DFT results

We ran DFT-r2SCAN on ZrFe₃Si₂ (Pmmn, no. 59) and found that its conventional cell volume is 491.4 Å³, its number of formula units Z is 6 and its volume per atom is 13.65 Å³.
When NbTiV₂O₈ (Imm2, no. 44) is calculated with DFT (LDA), the conventional cell volume (Z = 2) is 242.1 Å³.
We ran PET-OMat-S (machine-learned potential) on Cd₃ZnTe₄ (P4̄3m, no. 215) and found that its conventional cell volume (8 atoms) is 276.5 Å³.
When Pd3Sn7 (Im-3m) is calculated with PET-OMat-S (machine-learned potential), the conventional cell volume (40 atoms) is 932.4 Å³.
We ran r2SCAN+D4 on PrTh (R3̄m, no. 166) and found that its conventional cell volume (hexagonal axes) is 405.6 Å³ and its number of atoms in the cell is 12.
When Re3Co (R-3m) is calculated with DFT-r2SCAN, the conventional cell volume (hexagonal axes) is 487.4 Å³ and the number of atoms in the cell is 36.
When Pd₂MnGa (Fm3̄m, no. 225) is calculated with DFT-r2SCAN, the conventional cell volume is 234.1 Å³ and the number of atoms in the cell is 16.
When CaCrF₆ (R3̄, no. 148) is calculated with r2SCAN+U, the conventional cell volume (hexagonal axes, 24 atoms) is 342.2 Å³.
When Al₂AsSb (P4̄m2, no. 115) is calculated with PET-OMAD-S+D3(BJ) (machine-learned potential), the conventional cell volume is 100.4 Å³ and the number of formula units Z is 1.
When Ba₂SnTe₃ (C2/c, no. 15) is calculated with DFT-HSE06, the conventional cell volume is 975.9 Å³ and the number of formula units Z is 4.
When ZnGa3Ge4 (Imm2) is calculated with DFT-PBEsol, the conventional cell volume is 289.0 Å³ and the number of atoms in the cell is 16.
We ran r2SCAN+U+rVV10 on Sr₄FeO₅ (Pmmm, no. 47) and found that its conventional cell volume (Z = 2) is 316.0 Å³.